Calculated properties

With r²SCAN, we obtain for C2 Ti1 V2 (Immm) a formation energy from the elements of -0.73 eV per atom.